| Crystal | Space group | Case | Method | Result |
|---|---|---|---|---|
| PuPt | Cmcm | (010) surface, ending in Pu over Pt | r²SCAN | surface energy per unit area 1.0 J m⁻² |
| MgBe2P2 | #164 | - | r2SCAN+rVV10 | formation enthalpy -0.6 eV atom⁻¹ |